Computed values

Within TM, Zr6CO5 (P4/mmm, no. 123) is found to have a volume of the unit cell of 154.5 Å³, a number of formula units Z of 1 and a volume per atom of 12.87 Å³.
Within r2SCAN+D4, orthorhombic germanium monosulfide is found to have a conventional cell volume (Z = 4) of 174.2 Å³.
Ca2Cu (Pnma) was studied in GGA-PBEsol, where its unit-cell volume equals 348.0 Å³ and its number of formula units Z equals 4.
NaCl-type silver chloride was studied in GGA-PBEsol, where its cell volume equals 161.4 Å³, its number of atoms in the cell equals 8 and its volume per atom equals 20.17 Å³.
Within r²SCAN, AlNi2B2 (Cmmm, no. 65) is found to have a unit cell volume of 91.40 Å³, a number of atoms in the cell of 10 and a volume per atom of 9.140 Å³.
Al5CuY3 (P-62m, no. 189) was studied in r²SCAN, where its volume of the unit cell equals 182.4 Å³, its number of atoms in the cell equals 9 and its volume per atom equals 20.27 Å³.
Fe4Co3Mn (Pmmm) was studied in GGA-PBEsol, where its conventional cell volume equals 87.63 Å³ and its number of atoms in the cell equals 8.
AuNaRb3ICl2 (Pm, no. 6) was studied in HSE, where its unit cell volume equals 307.0 Å³ and its number of formula units Z equals 1.
Cu2AgCo2 (I4mm, no. 107) was studied in PET-OMat-S (machine-learned potential), where its cell volume V (Z = 2) equals 126.6 Å³.
Within r²SCAN, WNa2K2O5 (C2/c, no. 15) is found to have a cell volume of 655.6 Å³ and a number of atoms in the cell of 40.
SnSiS2Te2 (Pm, no. 6) was studied in LDA, where its unit cell volume equals 142.6 Å³, its number of formula units Z equals 1 and its volume per atom equals 23.77 Å³.
Within r2SCAN+rVV10, rubidium hexaiodoplatinate (Fm-3m, no. 225) is found to have a cell volume (36 atoms) of 1405 Å³.